Simulation summary

[DFT (r2SCAN)] a-Si14.9Mg11.4Ta9.3O64.4 (remark: a learned potential made the glass): formation energy per atom = -2.928 eV per atom
[r2SCAN+D3] amorphous germanium-antimony-tellurium (37 at.% Ge, 17 at.% Sb and 46 at.% Te) (remark: a learned potential made the glass): formation energy per atom = 0.051 eV per atom
[r2SCAN+D3] amorphous arsenic-tellurium-sulfur (40 at.% As, 48.6 at.% Te and 11.4 at.% S) (remark: a learned potential made the glass): formation energy per atom = 0.079 eV per atom
[DFT (r2SCAN)] a-Si27Al10O51N12 (remark: a learned potential made the glass): formation energy per atom = -2.530 eV per atom
[DFT (r2SCAN)] melt-quenched amorphous 50Al2O3·46.2SiO2·3.8Ta2O5 (remark: a learned potential made the glass): formation energy per atom = -3.028 eV per atom
[DFT (r2SCAN)] a-Si27Y7.6O65.4 (remark: a learned potential made the glass): formation energy per atom = -3.083 eV per atom
[DFT (r2SCAN)] a-Al21.7Sc11.3Mg8.8O58.2 (remark: a learned potential made the glass): formation energy per atom = -3.224 eV per atom
[DFT (r2SCAN)] amorphous La54Si39Ta7 oxynitride with 14% N (remark: a learned potential made the glass): formation energy per atom = -3.111 eV per atom
[DFT (r2SCAN)] amorphous Si94Ti6 oxide (remark: a learned potential made the glass): formation energy per atom = -2.930 eV per atom
[DFT (r2SCAN)] a-Al22.3Y12.5Si4.3O60.9 (remark: a learned potential made the glass): formation energy per atom = -3.329 eV per atom
[DFT (r2SCAN)] a-Si27.2Sc5.7Ti2.6Ta2.3O39.2N23 (remark: a learned potential made the glass): formation energy per atom = -2.262 eV per atom
[r2SCAN+D3] amorphous gallium-germanium-sulfur (14 at.% Ga, 23 at.% Ge and 63 at.% S) (remark: a learned potential made the glass): formation energy per atom = -0.410 eV per atom
[r2SCAN+D3] amorphous germanium-silicon-tellurium (36 at.% Ge, 14 at.% Si and 50 at.% Te) (remark: a learned potential made the glass): formation energy per atom = 0.065 eV per atom